rhombohedral GaNi2SbO6 [R3, #146] was studied in r²SCAN+U, where its maximum atomic magnetic moment μ_max equals 1.68 μB, its saturation magnetization equals 0.00 T and its min(E_non-FM) − E_FM equals -10 meV per magnetic atom.

Within HSE06 hybrid DFT, the point defect Sr_i in orthorhombic TiSrO3 [Imma, #74] (remark: By its imaginary polar vibration the perfect crystal would distort at 0 K, and these numbers are for the undistorted form) is found to have an E(+2/+1) - E_VBM of 3.38 eV, an E_CBM - E(+2/+1) of 0.00 eV, an E(+1/0) - E_VBM of 3.38 eV and an E_CBM - E(+1/0) of 0.00 eV.

Zr3NiRhPtAl3 [P-6] was studied in r2SCAN meta-GGA, where its Drude plasma energy ħΩ_p equals 3.17 eV, its root-mean-square Fermi velocity equals 3.64 ×10⁵ m/s, its product of resistivity and mean free path equals 23.5 ×10⁻¹⁶ Ω m², its smallest intraband plasma frequency equals 1.15 eV, its largest principal plasma frequency equals 5.25 eV and its product of resistivity and electron mean free path along the most favourable axis equals 9.29 ×10⁻¹⁶ Ω m².

tetragonal Sn2CdBeP4 [I-4, #82] was studied in AMSET without the carriers' screening of phonons (r²SCAN's bands fitted to HSE06's, with spin-orbit coupling), where its polar optical phonon (POP) fraction of intrinsic hole scattering at 600 K equals 92 %, its thermoelectric power factor (PF) anisotropy ratio, best/worst axis, with hole doping optimized for the best axis (AMSET, T = 600 K) equals 1.1, its doping-optimised p-type AMSET power factor along the most favourable axis at 600 K equals 38.8 μW/(cm K²), its p-type conductivity at p = 10¹⁹ cm⁻³ and 600 K (AMSET) equals 92 S/cm and its hole mobility at p = 10¹⁹ cm⁻³ and 600 K (AMSET) equals 57 cm² V⁻¹ s⁻¹.

monoclinic PbGe2Te3 [Cm, #8] was studied in DD-r²SCANH, where its computed smallest direct gap equals 1.216 eV.

Within r²SCAN+U, triclinic NpMoO6H2 [P-1, #2] is found to have a magnitude of the H quadrupole coupling constant of 0.272 MHz and a highest zero-field quadrupole resonance frequency of the H nuclei of 0.209 MHz.

Within DFT (PBEsol), cubic InCuBa2 [Fm-3m, #225] is found to have a bulk modulus of 27 GPa.

MnPd3Ag [P21/m] was studied in r2SCAN meta-GGA, where its maximum ρλ over the transport axes equals 20.5 ×10⁻¹⁶ Ω m².

monoclinic YNaP2O7 [P21, #4] was studied in r²SCAN+U ΔSCF, scaled to measurement, where its estimated lowest 4f→5d absorption energy of Ce³⁺ equals 4.10 eV.

orthorhombic AlGaTaTi [Pmmm, #47] was studied in DFT (PBEsol), where its lowest q = 0 optical phonon frequency ν_opt (minus sign if imaginary) equals 151.1 cm-1.

Within r²SCAN+U, orthorhombic MoZnRbF6 [Imma, #74] is found to have a V_zz(Rb) of -1.39 ×10²¹ V/m², an EFG asymmetry parameter η at the Rb site of 0.77, a magnitude of the Rb quadrupole coupling constant of 4.49 MHz, a highest zero-field quadrupole resonance frequency of the Rb nuclei of 2.46 MHz, a V_zz(Zn) of -4.63 ×10²¹ V/m² and an EFG asymmetry parameter η at the Zn site of 0.07.

Within HSE06 hybrid DFT, Re on W's site in amorphous WO3 (mean over sites) (remark: this method failed its lab check; a learned potential made the glass) is found to have an E(+1/0) - E_VBM of 2.58 eV, an E_CBM - E(+1/0) of 1.19 eV, an E(0/−1) - E_VBM of 3.30 eV and an E_CBM - E(0/−1) of 0.47 eV.

CsK2Cr3Te6 [C2/m] (spins alternating (001) planes) was studied in r2SCAN meta-GGA, where its mass density equals 5.062 g/cm³ and its average nearest-neighbor distance ⟨d_NN⟩ equals 2.975 Å.

trigonal Ga6Ta10C [P-31m, #162] was studied in r2SCAN meta-GGA, where its CIELAB lightness L* equals 78, its a* value equals -2, its b* (CIELAB color) equals 4 and its C* value in CIELAB color space equals 4.

Within r²SCAN+rVV10, rhombohedral Al2MgSe2S2 [R-3m, #166] is found to have a nearest-neighbour Al–S distance of 2.16 Å, a nearest-neighbour Al–Se distance of 2.45 Å and a nearest-neighbour Mg–S distance of 2.57 Å.

Within r2SCAN meta-GGA, tetragonal ZrYAs [P4/nmm, #129] is found to have a magnetic moment at the Y site of 0.18 μB and a magnetic moment at the Zr site of 0.08 μB.

KMnCmWO6 [P21] was studied in r²SCAN+U, where its V_zz(K) equals 1.42 ×10²¹ V/m², its EFG asymmetry parameter η at the K site equals 0.69, its magnitude of the K quadrupole coupling constant equals 2.08 MHz, its highest zero-field quadrupole resonance frequency of the K nuclei equals 1.12 MHz, its V_zz(Mn) equals -0.69 ×10²¹ V/m² and its EFG asymmetry parameter η at the Mn site equals 0.97.

Within r²SCAN+rVV10, Cu(111)/tungsten carbide-type TaN(10−10) is found to have a work of separation W_sep of 2.10 J/m^2, an adhesion energy W_ad (capped at twice the metal's surface energy) of 2.10 J/m^2, a wetting angle of 82.2 ° and an interlayer distance at the interface of 1.91 Å.

tetragonal PbSr3Te4 [P4/mmm, #123] was studied in r²SCAN+rVV10, where its distance to the convex hull equals 8 meV per atom, its atomisation energy per atom equals 4.01 eV atom⁻¹, its mass density equals 5.60 g/cm³ and its spin-orbit-corrected formation energy per atom equals -1.614 eV atom⁻¹.

Within HSE06 hybrid DFT, P on O's site in amorphous Al2O3 (mean over sites) (remark: this method failed its lab check; a learned potential made the glass) is found to have an E(+1/0) - E_VBM of 2.89 eV, an E_CBM - E(+1/0) of 2.57 eV, an E(0/−1) - E_VBM of 3.16 eV, an E_CBM - E(0/−1) of 2.31 eV, an E(+1/−1) - E_VBM of 3.03 eV and an E_CBM - E(+1/−1) of 2.44 eV.

Within r²SCAN with HSE06 band edges, the point defect Ti_Mg in LiNbO3-type TiMgO3 [R3c, #161] is found to have a luminescence band width at room temperature for capture of a hole by the defect with charge +1 of 0.57 eV.

Within HSE06 hybrid DFT, In_Ga–Zn_Ga in β-Ga2O3 [C2/m, #12] (remark: shallow levels aren't counted) is found to have a highest stable charge state of 1 e and a most negative stable charge state of -1 e.

orthorhombic Rh2GaFeO6 [Pmmn, #59] was studied in r²SCAN+U, where its maximum atomic magnetic moment μ_max equals 3.75 μB, its saturation magnetization equals 0.00 T and its min(E_non-FM) − E_FM equals -137.7 meV per magnetic atom.

Within r²SCAN+rVV10 with HSE06 band edges, the hexagonal Ti(10-11)/trigonal MgO2H2(0001) interface (remark: this method failed a lab check: a barrier's change between two metals on one substrate) is found to have an n-SBH of 1.53 eV and a p-SBH of 5.02 eV.